r2SCAN meta-GGA run on La4Cu3MoO12 [P21/m] finished: hull distance = 21 meV/atom, atomisation energy per atom = 5.93 eV/atom, density = 5.75 g/cc
r2SCAN+rVV10 run on Tl3Er2ScTe6 [C2/m] (remark: 4f levels left out) finished: hull distance = 3 meV/atom, density = 7.45 g/cc, formation energy E_f calculated with spin–orbit coupling (SOC) = -1.131 eV/atom